Simulation summary

| Compound | Symmetry | System | Method | Remark | Result |
|---|---|---|---|---|---|
| orthorhombic KAuS | Cmcm | electrons as charge carriers | r2SCAN+SOC | - | Seebeck coefficient at 900 K (doping 1e+18 per cm³) -596 μV/K; Seebeck coefficient at 900 K (doping 1e+19 per cm³) -398 μV/K; Seebeck coefficient at 900 K (doping 1e+20 per cm³) -211 μV/K; Seebeck coefficient at 900 K (doping 1e+21 per cm³) -104 μV/K |
| AgCuIn2Te2Se2 | C2 | holes | r2SCAN+SOC | The undoped crystal's own electrons and holes change the coefficient by 10 μV/K or more up to 10¹⁸ per cm³ at 300 K, up to 10¹⁹ at 600 K and up to 10²⁰ at 900 K, and the second set's often at heavier doping and lower temperature too. Those values, of which some even have their sign reversed, hang on the gap, and on giving electrons and holes the same relaxation time. r2SCAN usually makes a gap too narrow. HSE06 gives these bands a gap of 0.65 eV | Seebeck coefficient at 900 K (doping 1e+18 per cm³) -90 μV/K; Seebeck coefficient at 900 K (doping 1e+19 per cm³) 25 μV/K; Seebeck coefficient at 900 K (doping 1e+20 per cm³) 254 μV/K; Seebeck coefficient at 900 K (doping 1e+21 per cm³) 128 μV/K |
| double perovskite Sr2CoNbO6 | Fm-3m | electrons as charge carriers | r2SCAN+U+SOC | - | Seebeck coefficient at 900 K (doping 1e+18 per cm³) -754 μV/K; Seebeck coefficient at 900 K (doping 1e+19 per cm³) -556 μV/K; Seebeck coefficient at 900 K (doping 1e+20 per cm³) -358 μV/K; Seebeck coefficient at 900 K (doping 1e+21 per cm³) -162 μV/K |
| orthorhombic ZnBeS2 | Pmc21 | positive charge carriers (holes) | r2SCAN+SOC | - | Seebeck coefficient at 900 K (doping 1e+18 per cm³) 666 μV/K; Seebeck coefficient at 900 K (doping 1e+19 per cm³) 469 μV/K; Seebeck coefficient at 900 K (doping 1e+20 per cm³) 280 μV/K; Seebeck coefficient at 900 K (doping 1e+21 per cm³) 139 μV/K |
| tetragonal Ba4BiAsO | I4mm | electrons as charge carriers | r2SCAN+SOC | The undoped crystal's own electrons and holes change the coefficient by 10 μV/K or more up to 10¹⁸ per cm³ at 600 K and up to 10¹⁹ at 900 K, and the second set's often at heavier doping and lower temperature too. Those values hang on the gap, and on giving electrons and holes the same relaxation time. r2SCAN usually makes a gap too narrow. HSE06 gives these bands a gap of 0.70 eV | Seebeck coefficient at 900 K (doping 1e+18 per cm³) -193 μV/K; Seebeck coefficient at 900 K (doping 1e+19 per cm³) -309 μV/K; Seebeck coefficient at 900 K (doping 1e+20 per cm³) -159 μV/K; Seebeck coefficient at 900 K (doping 1e+21 per cm³) -87 μV/K |
| rhombohedral Ag3Bi3SnSe8 | R-3m | positive charge carriers (holes) | r2SCAN+SOC | The undoped crystal's own electrons and holes change the coefficient by 10 μV/K or more up to 10¹⁹ per cm³ at 300 K, up to 10²⁰ at 600 K and up to 10²⁰ at 900 K, and the second set's often at heavier doping and lower temperature too. Those values hang on the gap, and on giving electrons and holes the same relaxation time. r2SCAN usually makes a gap too narrow. HSE06 gives these bands a gap of 0.45 eV | Seebeck coefficient at 900 K (doping 1e+18 per cm³) 98 μV/K; Seebeck coefficient at 900 K (doping 1e+19 per cm³) 113 μV/K; Seebeck coefficient at 900 K (doping 1e+20 per cm³) 200 μV/K; Seebeck coefficient at 900 K (doping 1e+21 per cm³) 136 μV/K |
| cubic NdSb | Fm-3m | positive charge carriers (holes) | r2SCAN+SOC | The undoped crystal's own electrons and holes change the coefficient by 10 μV/K or more up to 10²¹ per cm³ at 300 K, up to 10²¹ at 600 K and up to 10²¹ at 900 K, and the second set's often at heavier doping and lower temperature too. Those values, of which some even have their sign reversed, hang on the overlap, and on giving electrons and holes the same relaxation time. r2SCAN can close a real gap. In the DFT code and without spin-orbit coupling, HSE06 gives these bands no gap | Seebeck coefficient at 900 K (doping 1e+18 per cm³) -20 μV/K; Seebeck coefficient at 900 K (doping 1e+19 per cm³) -19 μV/K; Seebeck coefficient at 900 K (doping 1e+20 per cm³) -16 μV/K; Seebeck coefficient at 900 K (doping 1e+21 per cm³) 29 μV/K |
| rhombohedral ordered Cs0.5K0.5ClO4 | R-3m | electrons as charge carriers | HSE06+SOC | - | Seebeck coefficient at 900 K (doping 1e+18 per cm³) -556 μV/K; Seebeck coefficient at 900 K (doping 1e+19 per cm³) -359 μV/K; Seebeck coefficient at 900 K (doping 1e+20 per cm³) -174 μV/K |